Computed values

r2SCAN+D4 predicts that Th3N4 (space group R-3m) has a volume of the unit cell (hexagonal axes) of 354.1 Å³ and a number of atoms in the cell of 21.